At the HSE06 level, Pd20 Te7 (R-3) shows an electronic density of states near the Fermi level (within about 0.4 eV) of 0.327 states/eV per atom.

At the OFR2 level, Ag1 Au2 Cu1 Sn2 (C2/m) shows an electronic density of states near the Fermi level (within about 0.4 eV) of 0.314 states/eV per atom.